Calculated properties

Crystal  Symmetry  Functional  Shear modulus [GPa]  Young's modulus E [GPa]  Poisson's ratio (μ)  Calculated density [g/cc]  Bulk modulus (K) [GPa]  Universal anisotropic index
NbMnIr2  P4/mmm  r2SCAN meta-GGA  106  276  0.30  14.9  216  0.62